Computed values

Ti5PtSb3 (P63/mcm)
functional: r2SCAN meta-GGA
Sb 5p orbital occupancy per atom: 3.7
band center ε_5p − E_F of occupied Sb states: -3.87 eV

PbTe2 (I4/mcm, #140)
functional: optB86b-vdW
mean density of states in a window of roughly ±0.4 eV centred on E_F: 0.180 states/eV per atom